At the r2SCAN level, monoclinic La8CoAu2 (space group C2/m) shows a magnetic moment of 0.00 μB/formula unit.

At the r2SCAN level, NbMn3C (space group P4/nmm) (remark: the magnetic order is undecided) shows a magnetic moment of 0.00 μB/formula unit.